First-principles data

Crystal; Symmetry; Method; Remark; Result
Mg2CdZnO4; I-42m, no. 121; LC-ωPBE; -; "unit cell volume 203.4 Å³; number of atoms in the cell 16"
NaAg2AlF6; Fm-3m; MS0; -; "cell volume V 500.8 Å³; number of formula units Z 4"
Sb3GaN4; P3m1; LDA; doubtful: it relaxed to a cell whose proportions differ from the given one's by over 8%; "cell volume 140.1 Å³; number of formula units Z 1"
Cs2SI2Br4; I4/mmm; SCAN; -; "unit cell volume 660.5 Å³; number of formula units Z 2"
MgSb2; I4/mmm, no. 139; LDA; -; "unit cell volume 144.7 Å³; number of atoms in the cell 6"
ZrGe2SiO8; C2, no. 5; PBEsol; -; "unit cell volume 406.1 Å³; number of atoms in the cell 24"
W3MoFe8; P3m1, no. 156; EAM (force field); -; "unit-cell volume 154.5 Å³; number of atoms in the cell 12"
Zr3PtPdNiAl3; P-62c, no. 190; MACE-MPA-0 (machine-learned potential); -; "unit cell volume (18 atoms) 311.3 Å³; volume per atom 17.29 Å³"